Computed values

1. (110) V3ZnO8 surface (Iba2, #45), O-terminated, with O and 2 O beneath, from the bulk band edges: r2SCAN+U VBM depth below vacuum 6.40 eV
2. HgBiAs (P3m1), (11-20) surface, 8.2 Å film: LDA VBM depth below vacuum 4.74 eV
3. (11-1) Cd2Ge2As3P surface (C2, #5), CdAs-terminated, with Ge beneath, from the bulk band edges: r2SCAN+rVV10 VBM depth below vacuum 5.01 eV
4. MgCN2 (R-3m), (11-20) surface, 4.9 Å film: GGA-PBEsol VBM depth below vacuum 5.09 eV
5. (0001) hexagonal barium aluminate surface (P6_3, #173), Ba3O3-terminated, with BaO beneath, from the bulk band edges: HSE VBM depth below vacuum 5.70 eV
6. (001) CrInBi2O6 surface (P2_1/c, #14), BiO-terminated, with O beneath, from the bulk band edges: HSE VBM depth below vacuum 4.95 eV
7. (100) bismuth octaborate surface (P-1, #2), BiB2O7-terminated, with BO beneath, from the bulk band edges: HSE VBM depth below vacuum 7.70 eV
8. (001) NaCl-type sodium hydride surface, thickness t = 7.2 Å: r²SCAN VBM depth below vacuum 4.39 eV
9. (010) BiAgBaTe3 surface (P2_1/m, #11), thickness t = 4.5 Å: r2SCAN+rVV10 VBM depth below vacuum 4.91 eV
10. (010) wurtzite-stannite CdCu2SiS4 surface: r²SCAN VBM depth below vacuum 5.29 eV
11. (001) ZrPbO4 surface (I4_1/a, #88): r²SCAN VBM depth below vacuum 7.45 eV
12. (110) Cd2GeSiAs4 surface (I-4, #82), As-terminated, with CdGe beneath, from the bulk band edges: HSE VBM depth below vacuum 5.21 eV
13. (11-1) VTiO4 surface (P2_1/c, #14), O-terminated, with TiVO2 beneath, from the bulk band edges: r2SCAN+U VBM depth below vacuum 6.85 eV
14. (110) CoSF surface (P2/m, #10), F-terminated, with S beneath, from the bulk band edges: r²SCAN VBM depth below vacuum 5.61 eV
15. (001) potassium dititanate surface (C2/m, #12): r2SCAN+rVV10 VBM depth below vacuum 5.37 eV
16. (110) HgMgS2 surface (I-42d, #122): r2SCAN+rVV10 VBM depth below vacuum 6.37 eV